NiMnO3 in R3c / r2SCAN+U / net moment per formula unit: 1.0 μB
Li4CoH4 in I4/m / r2SCAN / net moment per formula unit: 1.00 μB
YTe2 in P4/nmm / vdW-DF-cx / net moment per formula unit: 0.00 μB
tetragonal Heusler Rh2CoSb / r2SCAN / net moment per formula unit: 2.21 μB
AuZnAl in F-43m / r2SCAN / net moment per formula unit: 0.00 μB
PaOF3 in Pnma / r2SCAN+rVV10 / net moment per formula unit: 0.00 μB
calcium bromide (CaBr2) in C2/c / r2SCAN / net moment per formula unit: 0.00 μB
LiPt2AlO6 in R3 / r2SCAN / net moment per formula unit: 0.00 μB